First-principles data

Task: estimate the optB88-vdW result for Pt2PdAl in Fmmm.
Answer: cell volume V (32 atoms) 482.1 Å³